DFT results

- WGeSi$_{2}$O$_{8}$ in #12: GGA-PBE volume of the conventional unit cell 231.5 Å³, number of atoms in the cell 24
- Ta$_{2}$GeSi$_{3}$ in #5: SevenNet-0 (machine-learned potential) unit cell volume 183.2 Å³, number of formula units Z 2
- Nb2O5 in P2/m: r2SCAN+rVV10 unit cell volume (7 atoms) 96.20 Å³, volume per atom 13.74 Å³
- Sn$_{2}$Te in #194: r2SCAN-L unit cell volume 185.5 Å³, number of formula units Z 2